Crystal, Symmetry, Functional, Remark, B/G, Speed of longitudinal sound waves [km s⁻¹], Shear wave velocity [km s⁻¹], Mean sound speed [km s⁻¹], Debye temperature [K], Minimum lattice thermal conductivity [W/(m·K)]
C13H13F3O2, P-1, r²SCAN+rVV10, -, 1.94, 3.67, 2.03, 2.26, 325, 1.0
C₁₉H₁₇N, #4, r²SCAN+rVV10, -, 3.13, 3.36, 1.59, 1.79, 255, 0.83
ScMnCu₄In₂, #123, r2SCAN meta-GGA, "metallic, and in good metals electrons carry most of the heat", 2.25, 4.68, 2.47, 2.77, 330, 0.86
ZrNb₅C₅, #12, r2SCAN meta-GGA, "metallic, and in good metals electrons carry most of the heat", 1.57, 8.01, 4.71, 5.22, 670, 1.8
Mg2Sc3CrS8, R-3m, r2SCAN meta-GGA, -, 2.61, 6.48, 3.26, 3.66, 395, 0.95
La₂IrAgAu, #129, r2SCAN meta-GGA, "metallic, and in good metals electrons carry most of the heat", 2.93, 3.23, 1.56, 1.76, 178, 0.41
BaMg₂Pt₂, #139, r2SCAN meta-GGA, "metallic, and in good metals electrons carry most of the heat", 2.38, 3.60, 1.87, 2.09, 220, 0.51
gamma-brass Au₅Zn₈, -, r2SCAN meta-GGA, "metallic, and in good metals electrons carry most of the heat", 2.69, 3.89, 1.94, 2.18, 260, 0.70